With r²SCAN+rVV10, we obtain for BaAg$_2$SnTe$_3$Se (P1, no. 1) an average volume per atom of 32.1 Å³/atom.
With PET-MAD-S 1.6 (machine-learned potential), we obtain for MgCd$_4$S$_5$ (R3m, no. 160) (under biaxial strain of -2.4% in the (11$\bar{2}$0) plane) an average volume per atom of 24.3 Å³/atom.